cubic boron phosphide (BP) by PET-OMAD-S (machine-learned potential) -> mean linear thermal expansivity at 300 K 2.850 10⁻⁶/K, mean Gruneisen parameter ⟨γ⟩ (300 K) 0.628, heat capacity Cp at 300 K 30.26 J/(mol K), entropy (298.15 K) 21.38 J/(mol K) [measured: linear thermal expansion coefficient = 3.65 10⁻⁶/K (zincblende), heat capacity = 29.6 J/(mol K) (300 K), standard entropy = 26.8 J/(mol K) (zincblende, 298.15 K)]
Ba3IrIn (P21/c) by r2SCAN meta-GGA -> E above hull 56 meV atom⁻¹, atomisation energy per atom 3.46 eV per atom, density of states at the Fermi level 0.81 per eV per atom, bare Sommerfeld coefficient 9.55 mJ/(mol K²), mass density 6.06 g/cm^3, ΔHf (incl. SOC) -0.328 eV per atom
C10H18MnN2O8 (P21/c) by r2SCAN+rVV10 -> entropy of lattice vibrations at 50 K 58 J/(mol K), entropy of lattice vibrations at 100 K 164 J/(mol K), entropy of lattice vibrations at 200 K 343 J/(mol K), entropy of lattice vibrations at 298 K 484 J/(mol K), entropy of lattice vibrations at 600 K 835 J/(mol K), entropy of lattice vibrations at 1000 K 1182 J/(mol K)
In2ZnTi (P4/mmm), on the lattice of ScZnIn2 by PBEsol+DMFT -> electronic specific-heat coefficient γ 4.560 mJ/(mol K²)
MgBe3TiB3P3O18 (P-6c2) by r2SCAN, quasi-harmonic to first order, at constant pressure, with the electrons' part, if any -> Cp(300 K) from r2SCAN 415 J/(mol K)
RhIr4Mo5 (110) surface (P4/mmm), 3.9 Å film by PBEsol+DMFT -> electronic specific-heat coefficient γ 24.40 mJ/(mol K²)
dicobalt nitride (Co2N) (Pbcn) by PBEsol+DMFT -> electronic specific-heat coefficient γ 12.372 mJ/(mol K²)
CrAg3F6 (R-3c) by r2SCAN+U -> constant-volume heat capacity at 50 K 81 J/(mol K), constant-volume heat capacity at 100 K 140 J/(mol K), constant-volume heat capacity at 200 K 198 J/(mol K), constant-volume heat capacity at 298 K 221 J/(mol K), constant-volume heat capacity at 600 K 241 J/(mol K), constant-volume heat capacity at 1000 K 246 J/(mol K)
PaY2K3S6 (C2/m) by r2SCAN+rVV10 -> E above hull 43 meV atom⁻¹, atomisation energy per atom 5.09 eV per atom, density of states at the Fermi level 0.49 per eV per atom, bare Sommerfeld coefficient 13.8 mJ/(mol K²), mass density 3.88 g/cm^3, ΔHf (incl. SOC) -2.027 eV per atom
GaPd4As (Pnma) by r2SCAN meta-GGA -> E above hull 8 meV atom⁻¹, atomisation energy per atom 4.21 eV per atom, density of states at the Fermi level 0.22 per eV per atom, bare Sommerfeld coefficient 3.06 mJ/(mol K²), mass density 10.39 g/cm^3
Ga3ZnCa4 (Pmm2) by r2SCAN meta-GGA -> E above hull 18 meV atom⁻¹, atomisation energy per atom 2.75 eV per atom, density of states at the Fermi level 0.52 per eV per atom, bare Sommerfeld coefficient 9.76 mJ/(mol K²), mass density 3.50 g/cm^3
In3Co2Sc3 (P-62m) by r2SCAN meta-GGA -> E above hull 58 meV atom⁻¹, atomisation energy per atom 3.96 eV per atom, density of states at the Fermi level 0.56 per eV per atom, bare Sommerfeld coefficient 10.64 mJ/(mol K²), mass density 6.45 g/cm^3